When Ni4GeSi3 (Pm) is calculated with MACE-MPA-0 (machine-learned potential), the unit cell volume is 99.76 Å³ and the number of formula units Z is 1.
We ran PBEsol on FeCoPdMn (Pmmm) and found that its volume of the unit cell (4 atoms) is 50.65 Å³.
We ran RPBE on bcc iron (Im-3m) and found that its cell volume V is 23.42 Å³ and its number of atoms in the cell is 2.
When Sn3ZnO4 (Pm-3m) is calculated with PBE, the unit cell volume (Z = 1) is 123.0 Å³ and the volume per atom is 15.38 Å³.
We ran PBEsol on ZrRu2Si (Fm-3m) and found that its cell volume is 232.3 Å³, its number of atoms in the cell is 16 and its volume per atom is 14.52 Å³.
We ran r2SCAN on ScV6Sn4 (R-3m) and found that its cell volume V (hexagonal axes) is 576.8 Å³ and its number of atoms in the cell is 33.
We ran r2SCAN on KCu2GeTe4 (I-42m) and found that its unit cell volume (16 atoms) is 475.7 Å³.
When orthorhombic potassium perchlorate is calculated with PBE, the cell volume (24 atoms) is 395.0 Å³.
When U2BiSb (R-3m) is calculated with r²SCAN+rVV10, the unit-cell volume (hexagonal axes) is 381.7 Å³ and the number of atoms in the cell is 12.
We ran r2SCAN on K2PtO3 (P63/mcm) and found that its conventional cell volume (12 atoms) is 176.9 Å³.
We ran r2SCAN on Rb2PdH2 (I4/mmm) and found that its unit cell volume (10 atoms) is 236.8 Å³ and its volume per atom is 23.68 Å³.
We ran LDA on Rb2CaMgAs2 (P-4m2) and found that its conventional cell volume (6 atoms) is 176.5 Å³.